Calculated properties

When monoclinic Pt₄Ni (space group C2/m) is calculated with SevenNet-l3i5 (machine-learned potential), the volume of the unit cell (Z = 2) is 147.8 Å³. We ran PBEsol+U on tetragonal Be₃CdO₄ (space group I4̄2m) and found that its volume of the unit cell (16 atoms) is 140.0 Å³. When rhombohedral Sn₇GeSe₁₆ (space group R3̄m) is calculated with DFT (r2SCAN), the volume of the unit cell (hexagonal axes) is 1928 Å³, the number of atoms in the cell is 72 and the volume per atom is 26.78 Å³. When cubic NiAl₂ (space group Fm3̄m) is calculated with SCAN+rVV10, the volume of the unit cell is 175.4 Å³ and the number of atoms in the cell is 12. When hexagonal niobium diboride (NbB₂) (space group P6₃/mmc) is calculated with DFT (r2SCAN), the volume of the unit cell (12 atoms) is 118.5 Å³. We ran hybrid DFT (HSE06) on orthorhombic Mg₃Se₂S (space group Cmc2₁) and found that its volume of the unit cell is 601.2 Å³ and its number of formula units Z is 4. We ran optPBE-vdW on cubic Nb₃Pd (space group Pm3̄n) and found that its volume of the unit cell is 140.5 Å³ and its number of atoms in the cell is 8. When Al3Se2S (space group Cm) is calculated with DFT (LDA), the volume of the unit cell (24 atoms) is 555.3 Å³. When monoclinic Ba₂Ca₂Au₄As₃P (space group Cm) is calculated with HISS, the volume of the unit cell is 581.3 Å³ and the number of formula units Z is 2. We ran r2SCAN+rVV10 on trigonal HgSb₂I₆ (space group P3̄1m) and found that its volume of the unit cell (Z = 1) is 408.7 Å³. When orthorhombic CsRbAsBr₅ (space group Imm2) is calculated with BLYP, the volume of the unit cell is 724.5 Å³ and the number of atoms in the cell is 16. When orthorhombic BaCa₂Zn (space group Immm) is calculated with DFT (r2SCAN), the volume of the unit cell is 306.6 Å³, the number of formula units Z is 2 and the volume per atom is 38.32 Å³. We ran DFT (r2SCAN) on Sr3Pd2Al4 (space group C2/m) and found that its volume of the unit cell (Z = 2) is 459.7 Å³. We ran DFT (r2SCAN) on Ta2Al5Co (space group Cmmm) (remark: not the ground state) and found that its volume of the unit cell is 245.4 Å³ and its number of atoms in the cell is 16. When LaSF (space group R-3m) is calculated with AM05, the volume of the unit cell (hexagonal axes, Z = 6) is 413.8 Å³. We ran r2SCAN+D4 on rhombohedral LuLaO₂ (space group R3̄m) and found that its volume of the unit cell (hexagonal axes, Z = 3) is 179.1 Å³ and its volume per atom is 14.93 Å³. We ran r2SCAN+rVV10 on trigonal Ba₃SrTaNbO₉ (space group P3m1) and found that its volume of the unit cell (Z = 1) is 231.5 Å³. We ran DFT (PBEsol) on 4H-carbon and found that its volume of the unit cell (8 atoms) is 45.04 Å³. When orthorhombic Hf₄Zr₂Ni₃Pt₃Ge₆ (space group Pmm2) is calculated with PET-OMat-S (machine-learned potential), the volume of the unit cell (18 atoms) is 329.1 Å³. We ran GFN1-xTB (tight binding) on tetragonal titanium monosulfide (TiS) (space group P4/nmm) and found that its volume of the unit cell (4 atoms) is 63.79 Å³. We ran DFT (PBEsol) on hexagonal Fe₃GaSi₂ (space group P6/mmm) and found that its volume of the unit cell is 78.36 Å³, its number of atoms in the cell is 6 and its volume per atom is 13.06 Å³. We ran DFT (PBE) on tetragonal AlGa (space group P4/mmm) and found that its volume of the unit cell is 35.20 Å³ and its number of atoms in the cell is 2. When trigonal ScLaPt₂Al₂ (space group P3̄m1) is calculated with MACE-MPA-0 (machine-learned potential), the volume of the unit cell is 123.6 Å³, the number of atoms in the cell is 6 and the volume per atom is 20.59 Å³. When tetragonal SnGeSi₂N₄ (space group I4̄) is calculated with DFT (PBE), the volume of the unit cell is 206.5 Å³ and the number of atoms in the cell is 16.